Computed values

Compound	Space group	System	Functional	Remark	Result
C12H12CoN10O2	Aea2	-	r2SCAN+rVV10	-	E_hull 240 meV per atom; cohesive energy per atom 4.92 eV/atom; ρ 1.76 g/cm3
Nd4V5Si4O22	P-1	-	HSE06	4f levels left out	calculated energy band gap 1.28 eV
Ca2BiCrO6	P21/m	600 K	r2SCAN+U	-	a-axis phonon thermal conductivity κ_ph 1.9 W m-1 K-1; lattice thermal conductivity along [010] 2.2 W m-1 K-1; κ_L along c 2.0 W m-1 K-1
InSe3	P1	positive charge carriers (holes)	r2SCAN + SOC	The undoped crystal's own electrons and holes change the coefficient by 10 μV/K or more up to 10¹⁹ per cm³ at 900 K, and the second set's often at heavier doping and lower temperature too. Those values, of which some even have their sign reversed, hang on the gap, and on giving electrons and holes the same relaxation time. r2SCAN usually makes a gap too narrow. HSE06 gives these bands a gap of 1.38 eV	Seebeck coefficient at 600 K and a carrier concentration of 1e+18 cm⁻³ 689 μV/K; Seebeck coefficient at 600 K and a carrier concentration of 1e+19 cm⁻³ 494 μV/K; Seebeck coefficient at 600 K and a carrier concentration of 1e+20 cm⁻³ 296 μV/K; Seebeck coefficient at 600 K and a carrier concentration of 1e+21 cm⁻³ 97 μV/K
BaInVF6	P3m1	-	r2SCAN+U	without LO-TO splitting	highest-frequency Γ mode without LO–TO splitting 518 cm-1
C21H16N2O	Cc	-	r2SCAN+rVV10 shifted to the HSE06 gap	-	RI (λ = 589 nm, ⊥ ab plane) 1.89; b-axis refractive index at 589 nm 2.20; index of refraction for a-polarized light (589 nm) 2.53
C3H7ClFN	P21/c	-	r2SCAN+rVV10	-	bulk-to-shear modulus ratio 2.08; P-wave velocity V_P 4.21 km/s; v_t 2.28 km/s; mean acoustic wave velocity 2.54 km/s; Debye temp. 366 K; minimum lattice thermal conductivity 1.1 W m-1 K-1
Fr2KSb	P63/mmc	-	r2SCAN+rVV10	-	ρ 4.91 g/cm3; energy relative to the most stable decomposition products 2 meV per atom
Na5GaSn2	P21/m	-	r2SCAN	-	electric field gradient V_zz at Ga -16.0 ×10²¹ V/m²; EFG asymmetry (Ga) 0.03; Ga quadrupolar coupling magnitude 66.0 MHz; position of the highest-frequency peak in the gallium NQR spectrum 33.0 MHz
tantalum disilicide (TaSi2)	Cmcm	same cell size and shape as ZrSi2	r2SCAN	-	average nearest-neighbor distance 2.606 angstrom; avg. NN distance at the Ta site (10 neighbors) 2.815 angstrom
Sr4Ag3Au5	Pm	-	r2SCAN	-	enthalpy of formation -0.63 eV/atom
Na6BaHg2	P4/mmm	-	r2SCAN	-	real part of the dielectric constant at a wavelength of 633 nm -11; Im(ε) at 633 nm 2.6
cesium neptunate (Cs2NpO4)	I4/mmm	-	r2SCAN+rVV10	-	shear modulus 26 GPa; Young's modulus 67 GPa
Tc6PdPt	P-6m2	-	r2SCAN	-	mean ε2 over 800–2500 nm (interband only, no Drude term) 51
PbS2	I4/mcm	-	r2SCAN	-	low-frequency dielectric constant 81.2
ScZrCu6	Pmm2	-	r2SCAN	-	Zr quadrupolar coupling magnitude 17.8 MHz; position of the highest-frequency peak in the zirconium NQR spectrum 5.23 MHz